DFT results

revPBE+D3 predicts that LaRh [Cmcm] has a cell volume V of 179.5 Å³ and a number of atoms in the cell of 8.

r2SCAN predicts that Sc4RhPd5 [C2/m] has a unit cell volume of 334.2 Å³ and a number of formula units Z of 2.

r²SCANh predicts that Mg8Ge7SiAs12P4 [P1] has a cell volume of 756.8 Å³ and a number of atoms in the cell of 32.

OFR2 predicts that MoPtCo6 intermetallic [P4/mmm] has a unit-cell volume of 91.42 Å³ and a number of formula units Z of 1.

SevenNet-0 (machine-learned potential) gives ordered NiGe0.5Si0.5 [Pmc2_1] a conventional cell volume of 103.4 Å³ and a number of atoms in the cell of 8.

PBE gives MgZnO2 [P-4m2] a unit-cell volume of 49.07 Å³ and a number of atoms in the cell of 4.

r2SCAN gives Hf3SnO2 [C2/m] a cell volume (24 atoms) of 380.0 Å³.

SG4 gives cubic perovskite CsYbCl3 [Pm-3m] a unit-cell volume of 150.3 Å³ and a number of atoms in the cell of 5.

r2SCAN gives CoRuZnGa intermetallic [I-4m2] a volume of the conventional unit cell of 103.8 Å³ and a number of atoms in the cell of 8.

PBEsol predicts that the niobium sulfide NbS2 [P4_2/mnm] has a unit cell volume (6 atoms) of 118.5 Å³.

r²SCAN+rVV10 gives CdInAsS [R3m] a unit cell volume (hexagonal axes) of 319.9 Å³ and a number of atoms in the cell of 12.

PBEsol predicts that ordered CdTe0.5Se0.5 [Cm] has a unit-cell volume of 498.3 Å³ and a number of atoms in the cell of 16.